First-principles data

- triclinic NpHCl₆ [P-1]: r2SCAN+rVV10 max. atomic-sphere spin moment ms 2.14 μ_B
- cubic Mn₉S₈ [Fm-3m]: r²SCAN max. atomic-sphere spin moment ms 4.42 μ_B
- schafarzikite-type NiSb₂O₄: r2SCAN+U max. atomic-sphere spin moment ms 1.70 μ_B, average spin splitting in the highest 1 eV of occupied states 0.031 eV, avg. spin splitting (CBM to CBM + 1 eV) 0.012 eV, energy change from the most favourable altermagnetic order to the most favourable competing order 3.1 meV per magnetic atom
- monoclinic Y₅In [Cm]: r²SCAN max. atomic-sphere spin moment ms 0.25 μ_B
- orthorhombic TlAgPaTe₃ [Cmcm]: r2SCAN+rVV10 max. atomic-sphere spin moment ms 1.08 μ_B
- triclinic Na₄IrO₅ [P-1]: r²SCAN max. atomic-sphere spin moment ms 1.08 μ_B
- orthorhombic Nb₃CoN [Cmcm]: r²SCAN max. atomic-sphere spin moment ms 1.46 μ_B
- SrCaCoF7 [Pnma]: r2SCAN+U max. atomic-sphere spin moment ms 3.12 μ_B, energy change from the most favourable altermagnetic order to the most favourable competing order -0.1 meV per magnetic atom
- orthorhombic dizirconium silicide [Pnma]: r²SCAN max. atomic-sphere spin moment ms 0.19 μ_B, average spin splitting in the highest 1 eV of occupied states 0.032 eV, avg. spin splitting (CBM to CBM + 1 eV) 0.042 eV, maximum spin polarisation of the current 8 %, energy change from the most favourable altermagnetic order to the most favourable competing order -1.7 meV per magnetic atom
- T′-La-438: r2SCAN+U max. atomic-sphere spin moment ms 1.39 μ_B
- monoclinic Li₃Ca₂US₆ [C2/m]: r²SCAN max. atomic-sphere spin moment ms 1.20 μ_B
- orthorhombic Eu₂Ir₃Ga₉ [Cmcm]: r²SCAN max. atomic-sphere spin moment ms 6.70 μ_B, energy change from the most favourable altermagnetic order to the most favourable competing order -0.2 meV per magnetic atom
- trigonal Sc₂CoCuSn₂ [P3m1]: r²SCAN max. atomic-sphere spin moment ms 1.53 μ_B
- Sr3HfV2O9 [C2]: r2SCAN+U max. atomic-sphere spin moment ms 0.75 μ_B, energy change from the most favourable altermagnetic order to the most favourable competing order -26 meV per magnetic atom
- tetragonal Ti₃Rh₂Pt [P4/mmm]: r²SCAN max. atomic-sphere spin moment ms 0.53 μ_B
- tetragonal Ti₄SnSb [I4mm]: r²SCAN max. atomic-sphere spin moment ms 0.68 μ_B
- monoclinic Mg₅VCl₁₂ [C2/m]: r2SCAN+U+rVV10 max. atomic-sphere spin moment ms 2.50 μ_B
- tetragonal V₄MoMn [P4/mmm]: r²SCAN max. atomic-sphere spin moment ms 2.16 μ_B
- orthorhombic La₃Ga₂Sn₂ [Immm]: r²SCAN max. atomic-sphere spin moment ms 0.18 μ_B
- orthorhombic Cu₂NiS₃ [Imm2]: r²SCAN max. atomic-sphere spin moment ms 0.95 μ_B
- monoclinic Ba₄Mo₃O₁₀ [C2/m]: r2SCAN+U max. atomic-sphere spin moment ms 1.16 μ_B
- HfCo2Zn [P4/mmm]: r²SCAN max. atomic-sphere spin moment ms 1.28 μ_B
- triclinic NaPuAs₂O₇ [P1]: r2SCAN+U max. atomic-sphere spin moment ms 2.54 μ_B
- monoclinic MnPd₆Ga₂ [C2/m]: r²SCAN max. atomic-sphere spin moment ms 4.04 μ_B
- orthorhombic RbGd₂CuS₄ [Cmcm]: r²SCAN max. atomic-sphere spin moment ms 6.95 μ_B, energy change from the most favourable altermagnetic order to the most favourable competing order -3.5 meV per magnetic atom
- orthorhombic NiGeO₃ [Pmma]: r2SCAN+U max. atomic-sphere spin moment ms 1.69 μ_B, energy change from the most favourable altermagnetic order to the most favourable competing order -1.8 meV per magnetic atom
- monoclinic Gd₂C₂BrCl [Cm]: r2SCAN+rVV10 max. atomic-sphere spin moment ms 6.90 μ_B
- tetragonal Sr₃Ag₂Fe₂O₅Se₂ [I4/mmm]: r²SCAN max. atomic-sphere spin moment ms 3.59 μ_B
- monoclinic TlCo(SO₄)₂ [C2/m]: r2SCAN+U max. atomic-sphere spin moment ms 3.06 μ_B